Calculated properties

Compound  Symmetry  Method  Result
Yb-Cu-Bi compound YbCuBi  #194  r²SCAN  energy above hull 76 meV/atom; cohesive energy 3.27 eV/atom; states at Fermi level 0.24 per eV per atom; unenhanced Sommerfeld coefficient 1.74 mJ/(mol K²); density 10.37 g/cm³; formation energy with spin-orbit coupling -0.490 eV/atom
Ca3Zn9Ge2  Immm  r²SCAN  energy above hull 140 meV/atom; cohesive energy 2.21 eV/atom; states at Fermi level 0.37 per eV per atom; unenhanced Sommerfeld coefficient 12.3 mJ/(mol K²); density 5.49 g/cm³
Nb-Co-Zn compound Nb2Co2Zn  #71  r²SCAN  energy above hull 130 meV/atom; cohesive energy 4.79 eV/atom; states at Fermi level 0.62 per eV per atom; unenhanced Sommerfeld coefficient 7.35 mJ/(mol K²); density 8.73 g/cm³
Sr-Al compound Sr5Al4  #12  r²SCAN  energy above hull 64 meV/atom; cohesive energy 2.76 eV/atom; states at Fermi level 0.67 per eV per atom; unenhanced Sommerfeld coefficient 14.31 mJ/(mol K²); density 2.88 g/cm³
rubidium americium oxide RbAmO2  #194  r²SCAN  energy above hull 0.0 meV/atom; cohesive energy 4.72 eV/atom; states at Fermi level 0.14 per eV per atom; unenhanced Sommerfeld coefficient 1.32 mJ/(mol K²); density 8.13 g/cm³; formation energy with spin-orbit coupling -2.590 eV/atom
Hf3BN2  #71  r²SCAN  energy above hull 10 meV/atom; cohesive energy 7.38 eV/atom; states at Fermi level 0.21 per eV per atom; unenhanced Sommerfeld coefficient 2.94 mJ/(mol K²); density 12.88 g/cm³; formation energy with spin-orbit coupling -1.567 eV/atom
Ti-Cu-Zn compound TiCuZn  #189  r²SCAN  energy above hull 29 meV/atom; cohesive energy 3.54 eV/atom; states at Fermi level 0.48 per eV per atom; unenhanced Sommerfeld coefficient 3.42 mJ/(mol K²); density 7.01 g/cm³
Sr-Rh-Bi compound Sr4RhBi  #15  r²SCAN  energy above hull 53 meV/atom; cohesive energy 3.02 eV/atom; states at Fermi level 0.38 per eV per atom; unenhanced Sommerfeld coefficient 5.40 mJ/(mol K²); density 4.93 g/cm³; formation energy with spin-orbit coupling -0.530 eV/atom
Sr-Pt-In compound Sr4PtIn  #15  r²SCAN  energy above hull 70 meV/atom; cohesive energy 3.06 eV/atom; states at Fermi level 0.68 per eV per atom; unenhanced Sommerfeld coefficient 9.66 mJ/(mol K²); density 4.91 g/cm³; formation energy with spin-orbit coupling -0.502 eV/atom
Ni-Ir compound NiIr  #187  r²SCAN  energy above hull 72 meV/atom; cohesive energy 5.84 eV/atom; states at Fermi level 1.16 per eV per atom; unenhanced Sommerfeld coefficient 5.46 mJ/(mol K²); density 16.28 g/cm³; formation energy with spin-orbit coupling 0.039 eV/atom
Sr-Pd-In-Sn compound Sr2Pd4In3Sn  #115  r²SCAN  energy above hull 27 meV/atom; cohesive energy 3.74 eV/atom; states at Fermi level 0.44 per eV per atom; unenhanced Sommerfeld coefficient 10.5 mJ/(mol K²); density 7.53 g/cm³; formation energy with spin-orbit coupling -0.693 eV/atom
Ta-Mn-Fe compound Ta4Mn3Fe  #47  r²SCAN  energy above hull 27 meV/atom; cohesive energy 5.87 eV/atom; states at Fermi level 0.48 per eV per atom; unenhanced Sommerfeld coefficient 9.12 mJ/(mol K²); density 13.86 g/cm³; formation energy with spin-orbit coupling -0.110 eV/atom